DFT results

r2SCAN+rVV10 run on monoclinic tantalum platinum selenide Ta2PtSe7 (C2/m) finished: Fermi-level density of states = 0.10 per eV per atom
DFT (r2SCAN) run on hexagonal ordered Hf0.5Zr0.5Sb0.5As0.5 (P63mc) finished: Fermi-level density of states = 0.26 per eV per atom
DFT (r2SCAN) run on tetragonal Ho-Zn-Sn compound HoZnSn2 (P4/nmm) finished: Fermi-level density of states = 0.38 per eV per atom
DFT (r2SCAN) run on monoclinic calcium yttrium platinum oxide Ca2YPtO6 (P21/c) finished: Fermi-level density of states = 0.44 per eV per atom
DFT (r2SCAN) run on orthorhombic Ca-In-Sn compound Ca3In2Sn3 (Cmcm) finished: Fermi-level density of states = 0.53 per eV per atom
DFT (r2SCAN) run on tetragonal strontium vanadium ruthenium arsenide SrVRuAs2 (I-4m2) finished: Fermi-level density of states = 0.35 per eV per atom
DFT (r2SCAN) run on monoclinic Ba-Ca compound Ba5Ca (C2/m) finished: Fermi-level density of states = 0.69 per eV per atom
DFT (r2SCAN) run on monoclinic Y-Co-Sn compound Y3CoSn (P21/m) finished: Fermi-level density of states = 0.44 per eV per atom
DFT (r2SCAN) run on tetragonal ordered ZrIn0.8Al0.2 (P4/mmm) finished: Fermi-level density of states = 0.58 per eV per atom
DFT (r2SCAN) run on Ag3Sb (Pmm2) finished: Fermi-level density of states = 0.28 per eV per atom
DFT (r2SCAN) run on monoclinic Ru-Rh-Pt compound Ru3Rh2Pt (C2/m) finished: Fermi-level density of states = 1.06 per eV per atom
DFT (r2SCAN) run on orthorhombic Ba-Pd-In compound BaPd3In (Imma) finished: Fermi-level density of states = 0.28 per eV per atom
DFT (r2SCAN) run on orthorhombic lanthanum cobalt silicide La3CoSi2 (Pnma) finished: Fermi-level density of states = 0.37 per eV per atom
DFT (r2SCAN) run on orthorhombic palladium copper sulfide Pd8Cu2S (Immm) finished: Fermi-level density of states = 0.63 per eV per atom
DFT (r2SCAN) run on tetragonal Mg-In compound MgIn5 (P4/mmm) finished: Fermi-level density of states = 0.41 per eV per atom
DFT (r2SCAN) run on tetragonal ordered YTaGe0.5Si0.5 (P4mm) finished: Fermi-level density of states = 0.31 per eV per atom
DFT (r2SCAN) run on monoclinic Sc-Zn-Ga compound Sc6Zn3Ga (P21/m) finished: Fermi-level density of states = 0.81 per eV per atom
r2SCAN+U+rVV10 run on vacancy-ordered double perovskite Cs2CrI6 (Fm-3m) finished: Fermi-level density of states = 0.87 per eV per atom
r2SCAN+rVV10 run on monoclinic silver zinc chloride Ag2ZnCl5 (C2/c) finished: Fermi-level density of states = 0.53 per eV per atom
DFT (r2SCAN) run on monoclinic La-Pd-Al compound La2Pd2Al (C2/c) finished: Fermi-level density of states = 0.64 per eV per atom
DFT (r2SCAN) run on ZrNb3Sn2C2 (P3m1) finished: Fermi-level density of states = 0.51 per eV per atom
DFT (r2SCAN) run on CoSi64 (P-43m) finished: Fermi-level density of states = 0.040 per eV per atom
DFT (r2SCAN) run on orthorhombic barium aluminum germanide BaAlGe3 (Fmm2) finished: Fermi-level density of states = 0.31 per eV per atom
DFT (r2SCAN) run on orthorhombic zirconium manganese nitride Zr3MnN (Cmcm) finished: Fermi-level density of states = 0.69 per eV per atom